Simulation summary

Compound; Symmetry; Functional; Electronic DOS in a window of about ±0.2 eV centered on the Fermi energy [states/eV per atom]
hexagonal AlMo₂N; P6₃/mmc; DFT (PBEsol); 0.792